Computed values

- BaSeS2 (P-421m): r2SCAN+rVV10 mean Bader atomic volume of barium 25.2 Å^3, mean Bader atomic volume of selenium 24.0 Å^3, mean Bader atomic volume of sulfur 26.2 Å^3